Simulation summary

| Compound | Symmetry | Case | Method | Remark | Result |
|---|---|---|---|---|---|
| Au3Re in contact with amorphous SiO2 | - | - | r²SCAN with HSE06 band edges | a learned potential made the glass; doubtful | p-type barrier height 4.548 eV |
| Ir2Si(100) with a Cr5B3(001) overlayer | - | - | r²SCAN+rVV10 | - | W_sep 5.65 J m-2; minimum distance across the interface d_min 2.19 angstrom; ΔΦ (Cr5B3 relative to Ir2Si) -0.323 eV |
| Bi2SnY4 | I-42d | - | r²SCAN+rVV10 | - | average Y Bader charge 1.48 e; average Sn Bader charge -2.18 e; average Bi Bader charge -1.87 e |
| C17H15BrO2S | P-1 | - | r²SCAN+rVV10 | - | energy above the ground-state hull 201 meV atom⁻¹; crystal binding energy relative to isolated atoms 4.99 eV atom⁻¹; ρ 1.70 g/cc |
| Ge2LaO7Sc | C2 | - | r²SCAN | signs depend on the cell's orientation | 32 component of the linear electro-optic tensor r -1.40 pm/V; 43 component of the linear electro-optic tensor r -1.09 pm/V; 61 component of the linear electro-optic tensor r 0.75 pm/V; 52 component of the linear electro-optic tensor r 0.70 pm/V; 12 component of the linear electro-optic tensor r -0.63 pm/V; 41 component of the linear electro-optic tensor r 0.59 pm/V |
| HfSiO4 | I41/amd | vacancy of O next to a vacancy of O | r²SCAN | - | binding energy of the complex (isolated defects minus complex) for V(O)[2+] + V(O)[2+] -> (V(O)–V(O))[4+] 0.94 eV; binding energy of the complex (isolated defects minus complex) for V(O)[0] + V(O)[2+] -> (V(O)–V(O))[2+] 1.05 eV; binding energy of the complex (isolated defects minus complex) for V(O)[0] + V(O)[+] -> (V(O)–V(O))[+] 1.19 eV; binding energy of the complex (isolated defects minus complex) for V(O)[0] + V(O)[0] -> (V(O)–V(O))[0] 0.20 eV; binding energy of the complex (isolated defects minus complex) for V(O)[2-] + V(O)[0] -> (V(O)–V(O))[2-] 0.65 eV; binding energy of the complex (isolated defects minus complex) for V(O)[2-] + V(O)[-] -> (V(O)–V(O))[3-] 0.48 eV |
| CoPd2Ni3GeSi5 | Pmm2 | - | r²SCAN | - | volume 13 Å³ per atom |
| TiS3(10-1) with an orthorhombic BaTiO3(010) overlayer, lattice match 2 | - | - | r²SCAN+rVV10 | - | W_sep 0.610 J m-2; minimum distance across the interface d_min 2.08 angstrom; interfacial dipole shift -0.496 eV |
| BaPbBr4 | P-1 | - | rVV10 | - | volume 38 Å³ per atom |
| half-Heusler LiInSn | F-43m | - | r²SCAN | - | DOS at E_F 0.039 per eV per atom |
| C6H10N2O4 | Ibam | at 4 GPa | HSE06+D3 | - | calculated band-gap energy 2.3 eV |
| As2Cu3Mo | P-4m2 | - | HSE06 | - | heat of formation 0.0 eV atom⁻¹ |